DFT results

[r²SCAN] B24LaSr3 (#65): energy above hull = 0.0 meV/atom, cohesive energy = 6.20 eV/atom, states at Fermi level = 0.05 per eV per atom, unenhanced Sommerfeld coefficient = 3.4 mJ/(mol K²), density = 3.77 g/cm³
[r²SCAN] amorphous Fe64Co18B10Ta8 (remark: a learned potential made the glass): vibrational entropy at 300 K = 3.39 k_B per atom, zero-point energy = 41.5 meV/atom
[r²SCAN] CoMoNi6 (#38): energy above hull = 80 meV/atom, cohesive energy = 4.74 eV/atom, states at Fermi level = 0.83 per eV per atom, unenhanced Sommerfeld coefficient = 15.76 mJ/(mol K²), density = 9.50 g/cm³
[r²SCAN] Nb (Fd-3m): energy above hull = 152 meV/atom, cohesive energy = 6.28 eV/atom, states at Fermi level = 0.93 per eV per atom, unenhanced Sommerfeld coefficient = 2.18 mJ/(mol K²), density = 8.22 g/cm³; vs observed: Nb (Im-3m): cohesive energy = 7.47 eV per atom (0 K), density = 8.57 g/cm³ (at STP); Nb (bcc, Im-3m): Sommerfeld coefficient = 7.79 mJ/(mol K²)
[r²SCAN] AgHfS4Y (#74): vibrational entropy (50 K) = 31.5 J/(mol K), vibrational entropy (100 K) = 81.9 J/(mol K), vibrational entropy (200 K) = 168.7 J/(mol K), vibrational entropy (298 K) = 230.3 J/(mol K), vibrational entropy (600 K) = 347.2 J/(mol K), vibrational entropy (1000 K) = 434.7 J/(mol K)
[r2SCAN+rVV10] CdGa2SnAs4 (I-42m): vibrational entropy (50 K) = 40.0 J/(mol K), vibrational entropy (100 K) = 106.4 J/(mol K), vibrational entropy (200 K) = 213.6 J/(mol K), vibrational entropy (298 K) = 287.2 J/(mol K), vibrational entropy (600 K) = 421.6 J/(mol K), vibrational entropy (1000 K) = 523.2 J/(mol K)
[r²SCAN] Ag9Sr3Zn2 (#71): energy above hull = 40 meV/atom, cohesive energy = 2.63 eV/atom, states at Fermi level = 0.35 per eV per atom, unenhanced Sommerfeld coefficient = 11.5 mJ/(mol K²), density = 7.25 g/cm³
[r²SCAN] Y4Fe3IrSi4 (P-4m2): energy above hull = 69 meV/atom, cohesive energy = 5.36 eV/atom, states at Fermi level = 0.57 per eV per atom, unenhanced Sommerfeld coefficient = 16.2 mJ/(mol K²), density = 6.26 g/cm³, formation energy with spin-orbit coupling = -0.666 eV/atom